compound; space group; system; theory; remark; result
Pd(111)/Sn-terminated CaSnO3(010); -; -; r2SCAN+rVV10 with HSE06 band edges; -; Schottky barrier height for electrons 1.93 eV
CuCr5S8; F-43m; -; DFT-r2SCAN; -; "volume magnetization μ0M 0.71 T; Fermi-level spin polarization 100 %"
Mo2Ir3B5; Imm2; (010) slab, top layer Ir, then Mo; DFT-r2SCAN; -; work function φ 4.6 eV
P63/mmc V2GaC(0001)/I4/mmm Ba2ZrO4(001); -; -; r2SCAN+rVV10; -; "shortest nearest-neighbor distance across the interface 2.05 Å; interface dipole Δ 4.58 eV"
Ca2Al2SiO6(OH)2; I-42m; -; DFT-r2SCAN; -; net spin moment 0.0 μB per atom
Sr2Pd6Bi; C2/m; -; DFT-r2SCAN; -; "L* 77; color coordinate a* 5; b* value 4; chroma C* 6"
SrCa5O6; C2/m; (010) slab, 5.1 Å thick film; MACE-MPA-0 (machine-learned potential); -; surface formation energy 1.6 J/m²
Ba8PtGa2; C2/m; -; r2SCAN+rVV10; -; "Ba–Pt nearest-neighbor distance 3.11 Å; Ba–Ga nearest-neighbor distance 3.37 Å"
VTc6Ge; P4/mmm; NSP calculation; DFT-r2SCAN; -; "calculated density 10.48 g cm⁻³; cohesive energy of the solid 5.80 eV atom⁻¹; Fermi-level density of states 0.772 per eV per atom"
La8CoRh2Pt; P2/m; -; DFT-r2SCAN; -; net spin moment 0.0 μB per atom
Ga2Te2Se; Cc; -; r2SCAN and r2SCAN+rVV10; signs depend on the cell's orientation; "ionic contribution to the Pockels coefficient r33 2.86 pm/V; ionic contribution to the Pockels coefficient r13 -1.80 pm/V; ionic contribution to the Pockels coefficient r11 1.11 pm/V; ionic contribution to the Pockels coefficient r51 -0.41 pm/V; ionic contribution to the Pockels coefficient r23 -0.63 pm/V; ionic contribution to the Pockels coefficient r42 0.00 pm/V"
CaPdIrO6; P-31c; at 600 K; DFT-r2SCAN; -; "a-axis lattice thermal conductivity 6.0 W/(m·K); phonon thermal conductivity along b 6.0 W/(m·K); c-axis lattice thermal conductivity 2.1 W/(m·K)"